First-principles data

| Formula | Symmetry | Case | Functional | Result |
|---|---|---|---|---|
| BaPd3Ag2 | P6/mmm | - | DFT (r2SCAN) | E above hull 4 meV per atom; E_coh 3.72 eV per atom; N(E_F) 0.33 per eV per atom; unrenormalised electronic heat capacity coefficient 4.74 mJ/(mol K²); volumetric mass density 9.10 g/cm3 |
| Co2Ir | Immm, orthorhombic | - | DFT (r2SCAN) | E above hull 54 meV per atom; E_coh 5.47 eV per atom; N(E_F) 0.79 per eV per atom; unrenormalised electronic heat capacity coefficient 5.58 mJ/(mol K²); volumetric mass density 13.87 g/cm3; E_form (SOC) 0.050 eV per atom |
| HfNbO4 | I41md, tetragonal | - | DFT (r2SCAN) | isochoric heat capacity C_V at T = 50 K 19.8 J/(mol K); isochoric heat capacity C_V at T = 100 K 51.6 J/(mol K); isochoric heat capacity C_V at T = 200 K 96.0 J/(mol K); isochoric heat capacity C_V at T = 298 K 118.2 J/(mol K); isochoric heat capacity C_V at T = 600 K 139.8 J/(mol K); isochoric heat capacity C_V at T = 1000 K 145.8 J/(mol K) |
| Mg14CoMnO16 | P4/mmm | - | r²SCAN+U | isochoric heat capacity C_V at T = 50 K 19 J/(mol K); isochoric heat capacity C_V at T = 100 K 147 J/(mol K); isochoric heat capacity C_V at T = 200 K 445 J/(mol K); isochoric heat capacity C_V at T = 298 K 598 J/(mol K); isochoric heat capacity C_V at T = 600 K 739 J/(mol K); isochoric heat capacity C_V at T = 1000 K 778 J/(mol K) |
| MoN6V5 | P-62m, hexagonal | - | PBEsol+DMFT | electronic specific heat coefficient C_el/T 6.41 mJ/(mol K²) |
| WMo3 | P2/m | - | DFT (r2SCAN) | phonon entropy S_ph(50 K) 5.6 J/(mol K); phonon entropy S_ph(100 K) 30.4 J/(mol K); phonon entropy S_ph(200 K) 80.8 J/(mol K); phonon entropy S_ph(298 K) 116.8 J/(mol K); phonon entropy S_ph(600 K) 183.6 J/(mol K); phonon entropy S_ph(1000 K) 234.0 J/(mol K) |
| hexagonal BaTiS3 | P63/mmc | - | DFT (r2SCAN) | E above hull 13 meV per atom; E_coh 5.05 eV per atom; N(E_F) 0.05 per eV per atom; unrenormalised electronic heat capacity coefficient 0.60 mJ/(mol K²); volumetric mass density 4.02 g/cm3 |
| BaSe4Y2 | Pnma, orthorhombic | - | r²SCAN+rVV10 | phonon entropy S_ph(50 K) 35.0 J/(mol K); phonon entropy S_ph(100 K) 105.0 J/(mol K); phonon entropy S_ph(200 K) 207.9 J/(mol K); phonon entropy S_ph(298 K) 273.7 J/(mol K); phonon entropy S_ph(600 K) 394.1 J/(mol K); phonon entropy S_ph(1000 K) 482.3 J/(mol K) |
| NbMoWReSe8 | Pmm2 | +1.5% biaxial strain in the (010) plane | PBEsol+DMFT | electronic specific heat coefficient C_el/T 14.24 mJ/(mol K²) |
| ullmannite-type BiIrS | - | - | DFT (r2SCAN) | minimum optical phonon frequency ω_min at the Γ point (imaginary modes negative) 84.79 cm⁻¹; orientation-averaged linear thermal expansion coefficient α_L(300 K) 7.365 ×10⁻⁶ K⁻¹; Grüneisen parameter at 300 K 1.572; molar heat capacity at constant pressure and 300 K 69.90 J/(mol K); absolute entropy at 298.15 K 95.58 J/(mol K) |
| Ba2O12Sr2TlV3 | I41/acd, tetragonal | - | r²SCAN, harmonic, at constant volume | harmonic vibrational heat capacity at 298 K calculated with r2SCAN 392 J/(mol K) |
| NNiSr2Zn | P4/mmm, tetragonal | - | PBEsol+DMFT | electronic specific heat coefficient C_el/T 4.100 mJ/(mol K²) |